- Ta4AlB10 (space group P6/mmm): DFT (r2SCAN) (remark: metallic, and in good metals electrons carry most of the heat) B/G ratio 1.58, longitudinal acoustic velocity 6.94 km s⁻¹, vt 4.06 km s⁻¹, mean sound speed 4.51 km s⁻¹, Debye temperature 644 K, minimum lattice thermal conductivity 1.9 W/(m·K)
- Cs3InBr6 (space group P42/m): r2SCAN+rVV10 mean Cs Bader volume 37.5 Å^3, mean In Bader volume 15.1 Å^3, mean Br Bader volume 38.8 Å^3
- C11b Zr2Cu: DFT (r2SCAN) modulus of the copper nuclear quadrupole coupling e²Qq/h 17.0 MHz, Cu NQR frequency ν_NQR (highest line) 8.49 MHz
- Zr2ON2 (space group Pnma, No. 62): DFT-PBEsol density ρ 6.80 g cm⁻³, formation energy ΔEcp relative to the most competing phases 50 meV per atom, density of states at the Fermi level 0.03 per eV per atom